Simulation summary

formula, space group, system, method, result
Ba2 In1 S3 Se2 Y1, Cmc21, -, DFT-PBE, calculated band gap 1.5 eV
lanthanum bismuth telluride (LaBiTe3), C2/m, -, r²SCAN+rVV10, density 6.44 g/cm³; energy above competing phases 92 meV/atom; cohesive energy 3.84 eV/atom
CdCl2-type cobalt chloride, -, "two-dimensional (2D) nanosheet, 4 layers", rVV10, cleavage energy 0.3 J/m2
tetragonal chalcocite (copper(I) sulfide), -, "+1% uniaxial strain along [110], other dimensions held", DFT-PBEsol, lowest optical phonon at the zone centre (negative if imaginary) 53.68 cm⁻¹